Within PBEsol, LaTaN2O in #46 is found to have a conventional cell volume of 260.1 Å³ and a number of formula units Z of 4.
Within mBEEF, Pb3GeS3Se in #47 is found to have a conventional cell volume (8 atoms) of 207.0 Å³.
Within r2SCAN, Ba4ZrTi3O12 in #166 is found to have a conventional cell volume (hexagonal axes) of 847.2 Å³ and a number of formula units Z of 3.
Ge2VO6 in #136 was studied in PBE, where its conventional cell volume (Z = 2) equals 177.3 Å³.
CsSc2ThAsTe3 in R3m was studied in r2SCAN, where its conventional cell volume (hexagonal axes) equals 742.8 Å³ and its number of atoms in the cell equals 24.
ScPb2NbO6 in #38 was studied in LAK, where its conventional cell volume (20 atoms) equals 290.6 Å³ and its volume per atom equals 14.53 Å³.
InAlNSb in #25 was studied in PBEsol, where its conventional cell volume (4 atoms) equals 81.71 Å³.
Within MACE-MPA-0 (machine-learned potential), FeMnB2 in #119 is found to have a conventional cell volume (Z = 4) of 123.9 Å³.
Zn3CrS4 in #23 was studied in r2SCAN+rVV10, where its conventional cell volume equals 313.6 Å³ and its number of atoms in the cell equals 16.
Within HISS, SnPb5S6 in #162 is found to have a conventional cell volume of 319.2 Å³, a number of formula units Z of 1 and a volume per atom of 26.60 Å³.
W2Ta3C5 in R-3m was studied in PET-OMAD-S (machine-learned potential), where its conventional cell volume (hexagonal axes) equals 320.0 Å³, its number of atoms in the cell equals 30 and its volume per atom equals 10.67 Å³.
Within PBEsol, Ca2Al3 in #43 is found to have a conventional cell volume (40 atoms) of 952.3 Å³.
CsNiCl3-type RbCoCl3 was studied in PBEsol, where its conventional cell volume equals 238.5 Å³ and its number of formula units Z equals 2.
BaSrCoVO6 in F-43m was studied in AM05, where its conventional cell volume (Z = 4) equals 446.5 Å³.
Pd8AgGe2 in #71 was studied in r2SCAN, where its conventional cell volume equals 337.5 Å³, its number of atoms in the cell equals 22 and its volume per atom equals 15.34 Å³.
Within PBEsol, Pb3Ge5 in #156 is found to have a conventional cell volume of 223.3 Å³ and a number of atoms in the cell of 8.
K2Ba2W3O12 in #5 was studied in r2SCAN, where its conventional cell volume equals 680.2 Å³ and its number of formula units Z equals 2.
CuTe in #186 was studied in LDA, where its conventional cell volume (12 atoms) equals 289.4 Å³ and its volume per atom equals 24.12 Å³.
Within PBEsol, HfSc2Cu in #123 is found to have a conventional cell volume (Z = 1) of 77.36 Å³.
Ba in Im-3m was studied in r2SCAN, where its conventional cell volume (2 atoms) equals 129.7 Å³.
Na4VSiF12 in #166 was studied in PBEsol, where its conventional cell volume (hexagonal axes, Z = 3) equals 668.2 Å³.
Mg2WPt9 in P4/mmm was studied in r2SCAN, where its conventional cell volume equals 182.3 Å³ and its number of formula units Z equals 1.
CaSnN2 in #166 was studied in r2SCANh, where its conventional cell volume (hexagonal axes) equals 155.3 Å³ and its number of atoms in the cell equals 12.
Within r2SCAN, Zn2PH in #187 is found to have a conventional cell volume (4 atoms) of 64.03 Å³.
Within r2SCAN, Mg2TiO4 in #62 is found to have a conventional cell volume of 312.5 Å³ and a number of formula units Z of 4.
Within r2SCAN, Gd3OsAl3Ge2 in #189 is found to have a conventional cell volume of 182.1 Å³ and a number of formula units Z of 1.
KEuPd5Zn5 in #35 was studied in revPBE+U, where its conventional cell volume equals 465.1 Å³ and its number of formula units Z equals 2.
In4Al3P6Sb in R3m was studied in r2SCAN, where its conventional cell volume (hexagonal axes, 42 atoms) equals 1036 Å³ and its volume per atom equals 24.68 Å³.
Ni2BiSb in #38 was studied in PET-OMat-S (machine-learned potential), where its conventional cell volume (8 atoms) equals 144.4 Å³ and its volume per atom equals 18.05 Å³.
Within TPSS, Ti2MnSn in #225 (remark: doubtful) is found to have a conventional cell volume (Z = 4) of 251.3 Å³.
Within r2SCANh, BaMnO3 in P63mc is found to have a conventional cell volume of 135.5 Å³, a number of formula units Z of 2 and a volume per atom of 13.55 Å³.
ZrTi2Se3H3I3 in #8 was studied in rVV10, where its conventional cell volume equals 477.9 Å³ and its number of atoms in the cell equals 24.